First-principles data

When Ir2Te2BrCl (space group Pmm2) is calculated with r²SCAN+rVV10, the hull distance is 77 meV/atom, the cohesive energy E$_{c}$ is 4.21 eV per atom, the electronic DOS g(E$_{F}$) is 0.05 per eV per atom, the bare linear specific-heat coefficient γ$_{b}$ is 0.66 mJ/(mol K²), the volumetric mass density is 8.55 g/cc and the E$_{form}$ (SOC) is -0.364 eV per atom.
When MoN (hexagonal) is measured, the density is 9.2 g/cm³ (298 K). We ran r2SCAN on MoN (space group Pnma, no. 62) and found that its hull distance is 30 meV/atom, its cohesive energy E$_{c}$ is 5.72 eV per atom, its electronic DOS g(E$_{F}$) is 0.36 per eV per atom, its bare linear specific-heat coefficient γ$_{b}$ is 1.68 mJ/(mol K²) and its volumetric mass density is 9.08 g/cc.
We ran PBEsol+DMFT on RuAg (space group Pm-3m) and found that its Sommerfeld coefficient is 10.352 mJ/(mol K²).
We ran r²SCAN+rVV10 on BaSr3Pt (space group Cmc21) and found that its hull distance is 3 meV/atom, its cohesive energy E$_{c}$ is 3.27 eV per atom, its electronic DOS g(E$_{F}$) is 0.63 per eV per atom, its bare linear specific-heat coefficient γ$_{b}$ is 7.45 mJ/(mol K²), its volumetric mass density is 4.23 g/cc and its E$_{form}$ (SOC) is -0.407 eV per atom.
We ran PBEsol+DMFT on Fe3Pb4 (space group C2/m) (on the lattice of Fe3Sn4) and found that its Sommerfeld coefficient is 152.32 mJ/(mol K²).
We ran r2SCAN on Pd$_{3}$RhFe$_{2}$ (space group Cmmm, no. 65) and found that its hull distance is 65 meV/atom, its cohesive energy E$_{c}$ is 4.63 eV per atom, its electronic DOS g(E$_{F}$) is 0.51 per eV per atom, its bare linear specific-heat coefficient γ$_{b}$ is 7.14 mJ/(mol K²) and its volumetric mass density is 10.49 g/cc.
We ran r²SCAN+rVV10 on amorphous 44.3SrO·19.8Al$_{2}$O$_{3}$·35.9SiO$_{2}$ (remark: a learned potential made the glass) and found that its vibrational entropy S$_{vib}$ at 300 K is 2.23 k_B per atom and its E$_{ZPE}$ is 82.4 meV/atom.
We ran PBEsol+DMFT on a FeTaB$_{4}$(11$\bar{2}$0) slab (space group P6/mmm, no. 191) (t$_{film}$ = 4.6 Å) and found that its Sommerfeld coefficient is 41.772 mJ/(mol K²).
When Ba$_{4}$Te$_{2}$I$_{3}$ (space group P$\bar{3}$m1, no. 164) is calculated with r²SCAN+rVV10, the hull distance is 50 meV/atom, the cohesive energy E$_{c}$ is 3.99 eV per atom, the electronic DOS g(E$_{F}$) is 0.21 per eV per atom, the bare linear specific-heat coefficient γ$_{b}$ is 4.41 mJ/(mol K²), the volumetric mass density is 4.84 g/cc and the E$_{form}$ (SOC) is -1.948 eV per atom.
When Mg$_{3}$O$_{2}$Se (space group P4/mmm, no. 123) is calculated with PET-MAD, harmonic, at constant volume, on a structure that the potential relaxed and DFT didn't, the lattice specific heat C$_{v}$ at 298 K (harmonic phonons, ML potential) is 119.4 J/(mol K).
We ran r²SCAN+U+rVV10 on PdMnO$_{4}$ (space group C2/m, no. 12) and found that its vibrational entropy S$_{vib}$ at T = 50 K is 4.8 J/(mol K), its vibrational entropy S$_{vib}$ at T = 100 K is 16.8 J/(mol K), its vibrational entropy S$_{vib}$ at T = 200 K is 49.8 J/(mol K), its vibrational entropy S$_{vib}$ at T = 298 K is 85.2 J/(mol K), its vibrational entropy S$_{vib}$ at T = 600 K is 171.0 J/(mol K) and its vibrational entropy S$_{vib}$ at T = 1000 K is 242.4 J/(mol K).
When K4CuAgAs2 (space group C2/m) is calculated with r²SCAN+rVV10, the vibrational entropy S$_{vib}$ at T = 50 K is 55.2 J/(mol K), the vibrational entropy S$_{vib}$ at T = 100 K is 144.8 J/(mol K), the vibrational entropy S$_{vib}$ at T = 200 K is 265.6 J/(mol K), the vibrational entropy S$_{vib}$ at T = 298 K is 342.4 J/(mol K), the vibrational entropy S$_{vib}$ at T = 600 K is 479.2 J/(mol K) and the vibrational entropy S$_{vib}$ at T = 1000 K is 580.8 J/(mol K).
When ordered Sc$_{2}$TiMg$_{0.5}$Zn$_{0.5}$N (space group I4/mmm, no. 139) is calculated with PBEsol+DMFT, the Sommerfeld coefficient is 6.975 mJ/(mol K²).
When Fe$_{2}$Sc$_{3}$Mg (space group P4/mmm, no. 123) is calculated with PBEsol+DMFT, the Sommerfeld coefficient is 22.236 mJ/(mol K²).
We ran r2SCAN on Bi$_{7}$Pd$_{12}$Ba$_{2}$ (space group P$\bar{3}$, no. 147) and found that its hull distance is 32 meV/atom, its cohesive energy E$_{c}$ is 3.73 eV per atom, its electronic DOS g(E$_{F}$) is 0.51 per eV per atom, its bare linear specific-heat coefficient γ$_{b}$ is 25.0 mJ/(mol K²), its volumetric mass density is 10.73 g/cc and its E$_{form}$ (SOC) is -0.384 eV per atom.
We ran PBEsol+DMFT on AgNb$_{8}$ (space group I4/mmm, no. 139) ((001) plane strained biaxially by -1%) and found that its Sommerfeld coefficient is 23.103 mJ/(mol K²).